r²SCAN predicts that YVB4 (Pbam) has a r.m.s. velocity on the Fermi surface of 2.76 10⁵ m/s, a plasma frequency ωp along a of 1.41 eV, a b-axis plasma energy ħω_p of 1.73 eV and a plasma energy along the c direction of 2.24 eV.
r²SCAN predicts that Sc3As2S (P-3m1) has a r.m.s. velocity on the Fermi surface of 6.87 10⁵ m/s, a plasma frequency ωp along a of 4.34 eV, a b-axis plasma energy ħω_p of 4.34 eV and a plasma energy along the c direction of 4.11 eV.